Computed values

Q: What does rev-vdW-DF2 give for rhombohedral AlB4N2P3 in #160?
A: The volume of the unit cell (hexagonal axes, 30 atoms) is 319.2 Å³.

Q: What does DFT (LDA) give for hexagonal Zr3O in #182?
A: The volume of the unit cell (Z = 2) is 136.6 Å³.